First-principles data

orthorhombic Al1 Au2 La8 (space group Imm2, No. 44) / r²SCAN / energy above hull 47 meV/atom / cohesive energy 4.20 eV/atom / states at Fermi level 0.97 per eV per atom / unenhanced Sommerfeld coefficient 25.2 mJ/(mol K²) / density 7.33 g/cm³ / formation energy with spin-orbit coupling -0.404 eV/atom